DFT-HSE06 gives CsBaSb (P63/mmc) a bulk modulus of 22 GPa.